DFT results

Formula	Space group	Method	Remark	Result
Zn2SeBr2	#115	HSE06+D3	-	volume of the conventional unit cell (10 atoms) 256.7 Å³
CoMoF7	P1	r2SCAN+U+rVV10	-	volume of the conventional unit cell 691.2 Å³; number of formula units Z 6
NaGdCd10O8S4	#1	DFT (r2SCAN)	-	volume of the conventional unit cell (24 atoms) 456.7 Å³
CoCuAl2	#123	DFT-PBE	-	volume of the conventional unit cell 50.00 Å³; number of atoms in the cell 4
LaSc2N3	Imm2	DFT (r2SCAN)	-	volume of the conventional unit cell 2129 Å³; number of atoms in the cell 156
lead orthoarsenate	#14	hybrid DFT (HSE06)	-	volume of the conventional unit cell (Z = 2) 413.4 Å³; volume per atom 15.90 Å³
CoCd2O3	Cc	DFT-PBEsol	not the ground state	volume of the conventional unit cell 343.2 Å³; number of formula units Z 4
Zr3OsPt2Sn3	P-62m	DFT-PBE	-	volume of the conventional unit cell (Z = 1) 179.8 Å³; volume per atom 19.98 Å³
CuPt2TiO7	P-1	r2SCAN+U	-	volume of the conventional unit cell (22 atoms) 234.5 Å³
AlB2-type scandium diboride	-	optB88-vdW	-	volume of the conventional unit cell 30.09 Å³; number of atoms in the cell 3
Pb2CSn	#186	DFT (LDA)	-	volume of the conventional unit cell 199.7 Å³; number of formula units Z 2; volume per atom 24.97 Å³
L12 ErPt3	-	DFT-PBEsol	-	volume of the conventional unit cell (4 atoms) 65.80 Å³; volume per atom 16.45 Å³
Sb	Pm-3m	DFT (r2SCAN)	-	volume of the conventional unit cell 29.62 Å³; number of atoms in the cell 1; volume per atom 29.62 Å³
K2NiF4-type Ca2GeO4	I4/mmm	hybrid DFT (HSE06)	-	volume of the conventional unit cell (Z = 2) 163.4 Å³
CsLi3Hg2S4	Cmme	r2SCAN+rVV10	-	volume of the conventional unit cell 912.4 Å³; number of formula units Z 4; volume per atom 22.81 Å³
μ-Nb7Fe6	-	MACE-MPA-0 (machine-learned potential)	-	volume of the conventional unit cell (hexagonal axes, Z = 3) 577.8 Å³
Ge2SiC	#160	MACE-MPA-0 (machine-learned potential)	-	volume of the conventional unit cell (hexagonal axes) 191.5 Å³; number of formula units Z 3
CsAu2SbSe4	I222	r2SCAN+rVV10	-	volume of the conventional unit cell (16 atoms) 518.7 Å³; volume per atom 32.42 Å³
Ba2Hf2O5S	#47	DFT-PBE	-	volume of the conventional unit cell (10 atoms) 167.1 Å³
NbMoS4	#187	PBE+D3(BJ)	-	volume of the conventional unit cell (6 atoms) 107.6 Å³; volume per atom 17.93 Å³
ZnF2	R-3m	rev-vdW-DF2	-	volume of the conventional unit cell (hexagonal axes) 107.8 Å³; number of atoms in the cell 9; volume per atom 11.97 Å³
CO	Pnma	rev-vdW-DF2	-	volume of the conventional unit cell 167.2 Å³; number of atoms in the cell 8; volume per atom 20.90 Å³
AlInGa4As6	#8	DFT-PBE	-	volume of the conventional unit cell (24 atoms) 602.1 Å³
Li2CdGeS4	I-42m	AM05	-	volume of the conventional unit cell 340.2 Å³; number of atoms in the cell 16
Bi3Cu4O4S4	#139	r2SCAN+rVV10	-	volume of the conventional unit cell 495.9 Å³; number of atoms in the cell 30; volume per atom 16.53 Å³
YAlN2	#156	PET-OMAD-S (machine-learned potential)	-	volume of the conventional unit cell 168.5 Å³; number of atoms in the cell 12
Cd2SeSO8	#38	SevenNet-0 (machine-learned potential)	-	volume of the conventional unit cell 349.4 Å³; number of formula units Z 2; volume per atom 14.56 Å³
ZrCuGeSi	#129	r2SCAN+SOC	-	volume of the conventional unit cell 128.0 Å³; number of formula units Z 2
ytterbium dibromide	#58	DFT (r2SCAN)	-	volume of the conventional unit cell (Z = 2) 196.7 Å³; volume per atom 32.78 Å³
Sn3O4	Pbam	DFT (r2SCAN)	-	volume of the conventional unit cell 231.6 Å³; number of formula units Z 2; volume per atom 16.54 Å³
MnPdGe	#62	DFT (r2SCAN)	-	volume of the conventional unit cell (12 atoms) 184.3 Å³; volume per atom 15.36 Å³
PbGeSe2	#129	DFT-PBEsol	-	volume of the conventional unit cell (8 atoms) 201.0 Å³